compound & space group & functional & electron MFP at room temperature from r²SCAN [nm] \\
\hline
Ti3SiC2 & P63/mmc, no. 194 & phonons alone in r2SCAN, at 300 K & 9.0 \\
Ho3Pd4Ge4 & Immm, no. 71 & phonons alone in r2SCAN, at 300 K & 3.4 \\